Calculated properties

When Sr2Ca2SbAsO (I4mm) is calculated with r2SCAN+rVV10 and r2SCAN (remark: signs depend on the cell's orientation), the piezoelectric modulus e15 is 0.00 C m⁻², the piezoelectric modulus e31 is -0.11 C m⁻² and the piezoelectric modulus e33 is 0.65 C m⁻². When TaMnCoAl (F-43m) is calculated with r2SCAN meta-GGA (remark: signs depend on the cell's orientation), the piezoelectric modulus e14 is -0.60 C m⁻².